Computed values

- orthorhombic La3Tl5 (space group Cmcm, No. 63): r2SCAN permittivity at 633 nm (ε1) -2.9, permittivity at 633 nm (ε2) 19
- cubic LiYCuIn (space group F-43m, No. 216): r2SCAN permittivity at 633 nm (ε1) 6.4, permittivity at 633 nm (ε2) 15